compound  space group  functional  result
CdCl4KTl  P21/m  r²SCAN+rVV10  main component Vzz of the EFG tensor at K -1.03 ×10²¹ V/m²; asymmetry parameter of the electric field gradient at K 0.86; magnitude of the K quadrupole coupling constant 1.50 MHz; highest pure quadrupole resonance frequency of potassium 0.836 MHz; main component Vzz of the EFG tensor at Tl -4.52 ×10²¹ V/m²; asymmetry parameter of the electric field gradient at Tl 0.99
I3PZn3  Pm  r²SCAN+rVV10  main component Vzz of the EFG tensor at P 0.73 ×10²¹ V/m²; asymmetry parameter of the electric field gradient at P 0.09
BiIrO6Sr2  R-3  r2SCAN  main component Vzz of the EFG tensor at Sr 4.98 ×10²¹ V/m²; asymmetry parameter of the electric field gradient at Sr 0.00; magnitude of the Sr quadrupole coupling constant 36.7 MHz; highest pure quadrupole resonance frequency of strontium 6.12 MHz; asymmetry parameter of the electric field gradient at Bi 0.00
BaSr2Cr2O8  C2  r²SCAN+U  main component Vzz of the EFG tensor at Ba -22.3 ×10²¹ V/m²; asymmetry parameter of the electric field gradient at Ba 0.02; magnitude of the Ba quadrupole coupling constant 127 MHz; highest pure quadrupole resonance frequency of barium 63.7 MHz; main component Vzz of the EFG tensor at Sr -5.86 ×10²¹ V/m²; asymmetry parameter of the electric field gradient at Sr 0.18
BaTiGeO5  C2/c  r2SCAN  main component Vzz of the EFG tensor at Ba 16.2 ×10²¹ V/m²; asymmetry parameter of the electric field gradient at Ba 0.08; magnitude of the Ba quadrupole coupling constant 92.5 MHz; highest pure quadrupole resonance frequency of barium 46.3 MHz; main component Vzz of the EFG tensor at Ti -9.77 ×10²¹ V/m²; asymmetry parameter of the electric field gradient at Ti 0.58
La6P2SiTe3  C2/m  r²SCAN+rVV10  main component Vzz of the EFG tensor at Si 0.37 ×10²¹ V/m²; asymmetry parameter of the electric field gradient at Si 0.34; main component Vzz of the EFG tensor at P 0.42 ×10²¹ V/m²; asymmetry parameter of the electric field gradient at P 0.54
Hf6RhSb2  P-62m  r2SCAN  main component Vzz of the EFG tensor at Rh 18.5 ×10²¹ V/m²; asymmetry parameter of the electric field gradient at Rh 0.00; main component Vzz of the EFG tensor at Sb -2.27 ×10²¹ V/m²; asymmetry parameter of the electric field gradient at Sb 0.00; magnitude of the Sb quadrupole coupling constant 29.8 MHz; highest pure quadrupole resonance frequency of antimony 8.94 MHz
BaCaSn6  P-6m2  r2SCAN  main component Vzz of the EFG tensor at Ba 3.27 ×10²¹ V/m²; asymmetry parameter of the electric field gradient at Ba 0.00; magnitude of the Ba quadrupole coupling constant 18.7 MHz; highest pure quadrupole resonance frequency of barium 9.33 MHz; main component Vzz of the EFG tensor at Ca 0.57 ×10²¹ V/m²; asymmetry parameter of the electric field gradient at Ca 0.00
C8H6Br2O  P212121  r²SCAN+rVV10  main component Vzz of the EFG tensor at O -17.9 ×10²¹ V/m²; asymmetry parameter of the electric field gradient at O 0.24; magnitude of the O quadrupole coupling constant 11.1 MHz; highest pure quadrupole resonance frequency of oxygen 3.29 MHz
La6AgTe8  R-3  r²SCAN+rVV10  main component Vzz of the EFG tensor at Ag 0.02 ×10²¹ V/m²; main component Vzz of the EFG tensor at La -3.91 ×10²¹ V/m²; asymmetry parameter of the electric field gradient at La 0.54; magnitude of the La quadrupole coupling constant 19.5 MHz; highest pure quadrupole resonance frequency of lanthanum 4.05 MHz
LaMgSn  P4/nmm  r2SCAN  main component Vzz of the EFG tensor at La 4.47 ×10²¹ V/m²; asymmetry parameter of the electric field gradient at La 0.00; magnitude of the La quadrupole coupling constant 22.2 MHz; highest pure quadrupole resonance frequency of lanthanum 4.77 MHz; main component Vzz of the EFG tensor at Mg -0.55 ×10²¹ V/m²; asymmetry parameter of the electric field gradient at Mg 0.00
FeMn2N2  I4/mmm  r2SCAN  main component Vzz of the EFG tensor at Mn 2.95 ×10²¹ V/m²; asymmetry parameter of the electric field gradient at Mn 0.00; magnitude of the Mn quadrupole coupling constant 23.5 MHz; highest pure quadrupole resonance frequency of manganese 7.06 MHz; main component Vzz of the EFG tensor at Fe -5.73 ×10²¹ V/m²; asymmetry parameter of the electric field gradient at Fe 0.00
AlInN2  Pna21  r2SCAN  main component Vzz of the EFG tensor at In 2.87 ×10²¹ V/m²; asymmetry parameter of the electric field gradient at In 0.40; magnitude of the In quadrupole coupling constant 53.6 MHz; highest pure quadrupole resonance frequency of indium 8.82 MHz; main component Vzz of the EFG tensor at Al 0.34 ×10²¹ V/m²; asymmetry parameter of the electric field gradient at Al 0.51
MgAl2Te4  I-4  r²SCAN+rVV10  main component Vzz of the EFG tensor at Mg 0.29 ×10²¹ V/m²; asymmetry parameter of the electric field gradient at Mg 0.00; magnitude of the Mg quadrupole coupling constant 1.40 MHz; highest pure quadrupole resonance frequency of magnesium 0.419 MHz; main component Vzz of the EFG tensor at Te -24.3 ×10²¹ V/m²; asymmetry parameter of the electric field gradient at Te 0.76
Au2Cu3Si  Cm  r2SCAN  main component Vzz of the EFG tensor at Si -2.66 ×10²¹ V/m²
Ni4YZn2  I4/mmm  r2SCAN  main component Vzz of the EFG tensor at Zn 0.07 ×10²¹ V/m²; asymmetry parameter of the electric field gradient at Zn 0.00; magnitude of the Zn quadrupole coupling constant 0.204 MHz; highest pure quadrupole resonance frequency of zinc 0.061 MHz